Simulation summary

The (01-12) surface of Pr2Rh3Ge (space group R-3m) was studied in RPBE, where its RPBE-calculated oxygen adsorption energy ΔE_O* equals -0.90 eV, its RPBE-calculated nitrogen adsorption energy ΔE_N* equals -0.54 eV and its RPBE adsorption energy difference E_ads(N) − E_ads(O) equals 0.356 eV.